Sc2TeSe2 in No. 71
functional: r²SCAN+rVV10
mean Bader charge (Sc): 1.77 e
mean Bader charge (Te): -1.12 e
mean Bader charge (Se): -1.21 e

K2CaCl4 in No. 139
functional: DFT (PBEsol)
lowest optical phonon at the zone centre (negative if imaginary): -43.20 cm⁻¹

AgCrIO6 in No. 163
functional: r2SCAN meta-GGA
plasma frequency: 0.71 eV
rms Fermi velocity: 1.06 ×10⁵ m/s
resistivity times mean free path: 110 ×10⁻¹⁶ Ω m²
lowest plasma frequency: 0.68 eV
highest plasma frequency: 0.77 eV
resistivity times mean free path along best axis: 97.7 ×10⁻¹⁶ Ω m²

MgAuCuSn in No. 216, on the lattice of MgNiCuSn
functional: r²SCAN+rVV10
calculated band gap: 0.00 eV

amorphous Si18Te82
functional: r²SCAN+rVV10
remark: a learned potential made the glass; this method failed its lab check; its conductivities tend to be low
Allen-Feldman thermal conductivity (100 K): 0.118 W/(m K)
Allen-Feldman thermal conductivity (150 K): 0.122 W/(m K)
Allen-Feldman thermal conductivity (200 K): 0.124 W/(m K)
Allen-Feldman thermal conductivity (250 K): 0.124 W/(m K)
Allen-Feldman thermal conductivity (400 K): 0.125 W/(m K)
Allen-Feldman thermal conductivity (500 K): 0.126 W/(m K)

YbHgSn in No. 186
functional: r²SCAN+SOC
remark: The undoped crystal's own electrons and holes change the coefficient by 10 μV/K or more up to 10²¹ per cm³ at 300 K, up to 10²¹ at 600 K and up to 10²¹ at 900 K, and the second set's often at heavier doping and lower temperature too. Those values, of which some even have their sign reversed, hang on the overlap, and on giving electrons and holes the same relaxation time. r2SCAN can close a real gap
undoped conductivity over relaxation time (300 K): 76 ×10¹⁸ per Ω m s
undoped conductivity over relaxation time (600 K): 110 ×10¹⁸ per Ω m s
undoped conductivity over relaxation time (900 K): 160 ×10¹⁸ per Ω m s

HfSiO4/crystalline Be interface, interfacial oxygen 4.5 nm⁻²
functional: r²SCAN with HSE06 band edges
remark: a learned potential made the glass; doubtful
hole barrier: 4.803 eV

Zr3RuO in Cmcm, (110) surface, 6.3 Å film
functional: r2SCAN meta-GGA
surface energy: 1.82 J/m²

K2TiO3 in Cmcm, O 1s core level
functional: HSE06 hybrid DFT
binding energy from the valence band top: 526.30 eV

Mg2Y3Au2AgIn in No. 38
functional: HSE06 hybrid DFT
calculated band gap: 0.00 eV

C14H9Cl2N in No. 2
functional: r²SCAN+rVV10
electron density of states mass: 8.8 m_e
effective density of conduction states at 300 K: 6.6e+20 per cm³
distance to the next conduction band: 0.09 eV
hole mass: 3.3 m_e
hole density of states mass: 3.0 m_e
effective density of valence states at 300 K: 1.3e+20 per cm³

Gd2Si2O7 in P21/c, at 600 K
functional: r2SCAN meta-GGA
frequency below which heat is carried (50%): 59 cm-1
frequency below which heat is carried (90%): 386 cm-1

SrCa5S6 in No. 12, substitutional nitrogen on the sulfur site (NS), site 8j at 0.24 0.33 0.75
functional: r²SCAN with HSE06 band edges
transition level above valence band (+2/0): 0.74 eV
transition level below conduction band (+2/0): 2.69 eV
transition level above valence band (0/-1): 1.44 eV
transition level below conduction band (0/-1): 1.99 eV

Pt2Ga2Al in No. 164
functional: r2SCAN meta-GGA
quadrupole coupling size (Al): 16.3 MHz
highest NQR line (Al): 4.88 MHz

LaBiSb2 in P4/mmm
functional: r²SCAN+rVV10
formation energy: -0.67 eV per atom

Co2NiAl5 in No. 107, +2.4% uniaxial strain along [100]
functional: r2SCAN meta-GGA
density of states within about 0.2 eV of the Fermi level: 0.450 states/eV per atom
energy relative to the unstrained cell: 2.197 meV/atom
uniaxial stress, positive in tension: 3.056 GPa